MACE-MPA-0+D3(BJ) (machine-learned potential) predicts that YSc2InN4 (space group R3m) has a unit cell volume (hexagonal axes, Z = 3) of 296.7 Å³ and a volume per atom of 12.36 Å³.

rev-vdW-DF2 gives CuAg3Br2Cl6 (space group Cm) a unit-cell volume (Z = 2) of 584.0 Å³.

r2SCAN predicts that CrCoP (space group Pnma) has a volume of the unit cell (12 atoms) of 137.8 Å³ and a volume per atom of 11.48 Å³.

r2SCAN+rVV10 predicts that HfPt2Se6 (space group C2/m) has a unit cell volume (Z = 2) of 414.5 Å³ and a volume per atom of 23.03 Å³.

PBEsol predicts that Sc2YGaN4 (space group C2/m) has a volume of the unit cell of 185.9 Å³ and a number of formula units Z of 2.

PET-OMATPES (a learned potential that was trained on r2SCAN), at its own relaxed structure and not DFT's gives C49 zirconium disilicide a unit cell volume of 201.2 Å³, a number of atoms in the cell of 12 and a volume per atom of 16.77 Å³.

LDA predicts that V4AuC2S (space group P-6m2) has a cell volume V of 90.58 Å³ and a number of atoms in the cell of 8.

PBEsol gives MnTiMoCo (space group P4mm) a cell volume (4 atoms) of 52.33 Å³ and a volume per atom of 13.08 Å³.

PET-OMAD-S+D3(BJ) (machine-learned potential) gives α-sodium disulfide a unit-cell volume (12 atoms) of 249.7 Å³ and a volume per atom of 20.81 Å³.

r2SCAN+rVV10 predicts that CsRbZrI6 (space group P-4n2) has a unit cell volume of 769.7 Å³ and a number of formula units Z of 2.

HSE06+D3(BJ) predicts that ordered Hf0.5Zr0.5PtSe2Te2 (space group Cm) has a volume of the conventional unit cell of 566.1 Å³ and a number of atoms in the cell of 24.

SevenNet-l3i5 (machine-learned potential) gives Pr2Ni2ON3 (space group Fmmm) (remark: doubtful: it relaxed to a cell whose proportions differ from the given one's by over 8%) a cell volume (32 atoms) of 423.8 Å³.

r2SCAN+rVV10 predicts that SrAuAs (space group P63/mmc) has a volume of the conventional unit cell of 145.9 Å³ and a number of formula units Z of 2.

r2SCAN predicts that Co2P (dicobalt phosphide) (space group Fm-3m) has a cell volume of 133.1 Å³ and a number of atoms in the cell of 12.

r2SCAN gives Cu2RhSe4 (space group P2/m) a conventional cell volume (7 atoms) of 133.9 Å³.

PBE predicts that Y2Sc3N5 (space group C2/m) has a volume of the unit cell (Z = 2) of 257.2 Å³ and a volume per atom of 12.86 Å³.

BEEF-vdW gives TaIn3 (space group I4/mmm) a volume of the conventional unit cell (8 atoms) of 172.7 Å³.

PBEsol gives WNi (space group Pm-3m) a volume of the conventional unit cell (Z = 1) of 26.12 Å³.

SevenNet-0 (machine-learned potential) gives Sr3CaAl4O10 (space group P1) a conventional cell volume of 228.9 Å³ and a number of formula units Z of 1.

HSE06 gives KCl2F (space group P-6m2) a conventional cell volume (Z = 1) of 119.1 Å³ and a volume per atom of 29.77 Å³.

AM05 gives Ge (germanium) a unit cell volume of 185.9 Å³, a number of atoms in the cell of 8 and a volume per atom of 23.23 Å³.

SCAN gives Hf6InPb (space group P-6m2) a cell volume (8 atoms) of 170.1 Å³ and a volume per atom of 21.27 Å³.

r2SCAN+rVV10 gives Ir3Se8 (space group R-3) a unit-cell volume (hexagonal axes, Z = 3) of 642.8 Å³.

r2SCAN predicts that CaCo2Ga3 (space group Cmcm) has a unit cell volume (24 atoms) of 393.1 Å³.

r2SCAN+rVV10 gives AsCl3 (space group P212121) a unit-cell volume of 438.1 Å³ and a number of formula units Z of 4.

r2SCAN gives Y12Cu6Ga (space group Im-3) a unit-cell volume (Z = 2) of 950.0 Å³.

PET-OMAD-S (machine-learned potential) predicts that Sc6GaZn (space group Amm2) has a unit cell volume of 325.1 Å³ and a number of atoms in the cell of 16.

PBEsol gives ordered Sn0.5Si0.3Ge0.2 (space group Cm) a volume of the conventional unit cell (20 atoms) of 548.0 Å³.

HISS predicts that wurtzite CdS (space group P63mc) has a cell volume (Z = 2) of 100.3 Å³.

r2SCAN predicts that Rb2SrAs2O6 (space group C2/m) has a cell volume of 406.1 Å³ and a number of formula units Z of 2.

r2SCAN gives AuPb (space group P63/mmc) a volume of the unit cell of 101.8 Å³ and a number of formula units Z of 2.

r2SCAN predicts that MgZrAu2 (space group Fm-3m) has a volume of the unit cell (Z = 4) of 299.5 Å³ and a volume per atom of 18.72 Å³.